| crystal | space group | system | method | remark | result |
|---|---|---|---|---|---|
| Zr3Sn | - | slab cut parallel to the (001) plane, ~10 Å thick | DFT (r2SCAN) | - | density of states within about 0.2 eV of the Fermi level 1.174 states/eV per atom |
| orthorhombic CoBiTe | No. 31 | - | DFT (PBEsol) | - | density of states within about 0.2 eV of the Fermi level 0.455 states/eV per atom; shear modulus (Hill average) 56.80 GPa; Young's modulus (Hill average) 143.0 GPa; Poisson's ratio (Hill average) 0.259; longitudinal speed of sound in a polycrystal 4.146 km/s; transverse speed of sound in a polycrystal 2.366 km/s |
| TiV2Mo | Fm-3m | - | DFT (LDA) | - | density of states within about 0.2 eV of the Fermi level 1.693 states/eV per atom; mean Fermi velocity 3.792 10⁵ m/s |
| orthorhombic RuAu3 | No. 65 | at the lattice parameters of RuRh3 | hybrid DFT (HSE06) | - | density of states within about 0.2 eV of the Fermi level 0.482 states/eV per atom; mean Fermi velocity 5.073 10⁵ m/s |
| tetragonal MnNi5Ga4 | No. 123 | 20 GPa | AM05 | - | density of states within about 0.2 eV of the Fermi level 0.507 states/eV per atom; spin polarisation near the Fermi level -11.43 %; largest spin moment on one atom 3.272 μB |
| orthorhombic CoCuInBi | No. 26 | (1 1 0) face, 6.4 Å thin film | DFT (r2SCAN) | - | density of states within about 0.2 eV of the Fermi level 0.471 states/eV per atom; spin polarisation near the Fermi level -23.78 %; largest spin moment on one atom 1.518 μB |
| tetragonal BaZnCd3 | No. 107 | - | hybrid DFT (HSE06) | - | density of states within about 0.2 eV of the Fermi level 0.604 states/eV per atom |
| C49 HfSi2 | - | - | hybrid DFT (HSE06) | - | density of states within about 0.2 eV of the Fermi level 0.240 states/eV per atom |
| tetragonal Ta5Fe4Cu | No. 123 | at the lattice parameters of Hf5Fe4Cu | DFT (PBEsol) | - | density of states within about 0.2 eV of the Fermi level 0.833 states/eV per atom; spin polarisation near the Fermi level 47.44 %; largest spin moment on one atom 1.247 μB |
| hexagonal HfPdP | No. 189 | - | DFT (LDA) | - | density of states within about 0.2 eV of the Fermi level 0.542 states/eV per atom |
| Ir7Cd | Fm-3m | on the lattice of Ir7Ga | vdW-DF-cx | doubtful | density of states within about 0.2 eV of the Fermi level 0.760 states/eV per atom |
| monoclinic YScC | No. 10 | - | HISS+SOC | - | density of states within about 0.2 eV of the Fermi level 0.309 states/eV per atom |